## Cu₂WV [F4̄3m]
r²SCAN results
unit cell volume: 213.8 Å³
number of atoms in the cell: 16
volume per atom: 13.36 Å³

## C20H8O2 [P21/c]
r2SCAN+D3(BJ)-ATM results
unit cell volume (60 atoms): 575.1 Å³
volume per atom: 9.584 Å³

## Hg₂AgBSe₄ [I4̄]
PET-MAD-S 1.6 (machine-learned potential) results
unit cell volume (16 atoms): 386.3 Å³
volume per atom: 24.15 Å³

## Hf3Ti3CoSb2 [P-62m]
r²SCAN results
unit cell volume: 170.8 Å³
number of atoms in the cell: 9

## In₇AgBa₂ [P4̄m2]
GGA-PBEsol results
unit cell volume: 282.2 Å³
number of atoms in the cell: 10

## La3NbSb5 [P63/mcm]
GGA-PBEsol results
unit cell volume (Z = 2): 479.4 Å³

## Pd₂GeSi [Pmc2₁]
GGA-PBE results
unit cell volume (8 atoms): 126.6 Å³

## Si₂GeN₄ [P2₁/m]
MACE-MPA-0 (machine-learned potential) results
unit cell volume (Z = 2): 157.5 Å³

## NbAl₃O₆ [R3m]
r²SCAN results
unit cell volume (hexagonal axes, 30 atoms): 288.3 Å³

## VTiCN [P4/mmm]
r²SCAN results
unit cell volume (4 atoms): 37.06 Å³
volume per atom: 9.264 Å³

## RhGe2 [Pnnm]
r²SCAN results
unit cell volume (Z = 2): 101.4 Å³
volume per atom: 16.90 Å³

## SnAuLi [P6₃/mmc]
LDA results
unit cell volume: 110.3 Å³
number of formula units Z: 2
volume per atom: 18.38 Å³